Computed values

- Na3Mg3Hf6Ta2N14 (space group R3, No. 146): PBEsol modulus of rigidity (G) 146 GPa, modulus of elasticity in tension 353 GPa
- monolayer MoSSe (S side down) on Ag(100): r2SCAN+rVV10 with HSE06 band edges (remark: this method failed a lab check: a barrier's change between two contacts, against spectra) n-type SBH 0.319 eV, p-type SBH 1.628 eV
- cubic SrS(100) on a trigonal Cs2PtC2(10-10) substrate: r2SCAN+rVV10 interface separation energy 0.19 J/m², shortest interatomic distance across the interface 3.53 Å, potential step due to the interface dipole 0.35 eV
- SrAlSi (space group P-6m2, No. 187), gap: HSE06, wavelength: 365, period: 100, width: 30, height: 150: Meep, on PBEsol wire-grid polarisation extinction ratio for 365 nm light 36.0 dB, pass-axis transmittance of the wire grid at 365 nm 64 %
- V2O5 (space group Cmcm), O vacancy: HSE06 (remark: further charges may be stable; From another starting structure this defect rearranged the whole cell, so a lower form exists, its energies are upper limits, and its levels may be wrong) (2+/+) defect level above the top of the valence band 2.76 eV, (2+/+) defect level below the bottom of the conduction band 0.94 eV, (+/0) defect level above the top of the valence band 3.60 eV, (+/0) defect level below the bottom of the conduction band 0.10 eV
- Fe12CoGe3 (space group Pm-3m, No. 221): r2SCAN free-carrier plasma energy without interband screening 4.98 eV, LSPR quality factor −ε′/ε″ (λ = 633 nm) 0.04, solar energy absorption of an opaque layer 38 %, daylight transmission at 10 nm thickness 22 %, avg. Im ε_inter for λ from 800 to 2500 nm 28
- SrRuSi2 (space group P2_1/m, No. 11): r2SCAN volume per atom 19.3 Å3/atom
- Na3RhTi2S6 (space group C2/m): r2SCAN magnetization 0.11 T
- CsI3 (space group Pnma): r2SCAN+rVV10 and r2SCAN position of the strongest infrared absorption band 151 cm^-1, band strength A of the most intense IR absorption 61.0 km/mol, infrared intensity sum 226 km/mol, highest polar longitudinal optical phonon frequency 163 cm^-1
- crystalline Mo3TaC4 electrode on amorphous Al2O3, interfacial oxygen 7 nm⁻²: r2SCAN (remark: a learned potential made the glass) Φ_m of the separated electrode 5.555 eV
- Cu (space group R-3m): r2SCAN B_0 164 GPa; vs lab value: Cu (Fm-3m): bulk modulus 131 GPa
- NiGeF6 (space group P-31c, No. 163): r2SCAN+U K/G 1.36, compressional wave velocity 5.11 km s⁻¹, shear sound velocity 3.11 km s⁻¹, average elastic wave velocity v_m 3.43 km s⁻¹, Debye temperature θ_D 458 K, lower limit of lattice thermal conductivity 1.3 W/(m K)
- Ba2NdCu2NbO8 (space group P4/mmm, No. 123): r2SCAN (remark: 4f levels left out; 4f moments left out) hydrostatic pressure coefficient of the energy gap 7.0 meV/GPa, computed band gap volume deformation potential -0.91 eV, computed hydrostatic deformation potential of the lowest direct gap (dE/d ln V) 0.49 eV, normalized volume derivative of the magnetic moment, (V/M)(dM/dV) 0.11, bulk modulus of elasticity 130 GPa
- PbB2ZrS5O (space group P1, No. 1): PBEsol B_0 43 GPa
- Ba2HoReO6 (space group Fm-3m, No. 225): r2SCAN average QTAIM charge of Ba 1.58 e, average QTAIM charge of Ho 2.13 e, average QTAIM charge of Re 2.57 e, average QTAIM charge of O -1.31 e
- MnFe2Zn (space group P4/mmm, No. 123): r2SCAN formation enthalpy 0.03 eV atom⁻¹
- amorphous La2Si2O7, point defect P(Si), average over sites: HSE06 (remark: this method missed its lab check; a learned potential made the glass; only 2 of 6 sites gave a value) vertical charge transition level above the VBM, charge 0 to +1 1.77 eV, vertical trap depth below the conduction band edge for q = 0 → +1 4.25 eV, vertical charge transition level above the VBM, charge 0 to -1 5.60 eV, vertical trap depth below the conduction band edge for q = 0 → -1 0.43 eV
- Ba2Mn2As2O (space group C2/m, No. 12): r2SCAN and PBEsol+U electronic dielectric constant 9.11, ionic permittivity 9.79, index of refraction 3.02, Δn 0.141, below-gap reflectance 0.252, electronic part of the polarisability (α_el) 28.2 Å³ per formula unit
- SrNi2Ge2 (space group I4/mmm, No. 139), NM calculation: r2SCAN D_calc 6.53 g/cm³, cohesive energy E_c 4.28 eV atom⁻¹, density of states at the Fermi energy 0.591 per eV per atom
- Sr3In4Ga2 (space group C2/m): r2SCAN ε″ (interband, 0.5 eV) 41, ε″ (interband, 0.75 eV) 33, ε″ (interband, 1 eV) 21, ε″ (interband, 1.25 eV) 25, ε″ (interband, 1.5 eV) 25, ε″ (interband, 2 eV) 27
- TaNbMo (space group Fmm2, No. 42): r2SCAN+rVV10 D_calc 12.04 g/cm³, decomposition energy (negative if stable) 68 meV/atom, cohesive energy E_c 7.11 eV atom⁻¹, density of states at the Fermi energy 0.85 per eV per atom
- Li2Al (space group Cmmm, No. 65): HSE06 computed electronic band gap 0.00 eV
- Sc2CoRh (space group P4/mmm, No. 123): r2SCAN (remark: metallic, and in good metals electrons carry most of the heat) K/G 1.85, compressional wave velocity 5.70 km s⁻¹, shear sound velocity 3.19 km s⁻¹, average elastic wave velocity v_m 3.55 km s⁻¹, Debye temperature θ_D 420 K, lower limit of lattice thermal conductivity 1.1 W/(m K)
- SrSn(PO4)2 (space group P-3, No. 147): r2SCAN effective mass of electrons in the (001) plane 0.65 m_e, electron mass parallel to the c-axis 0.62 m_e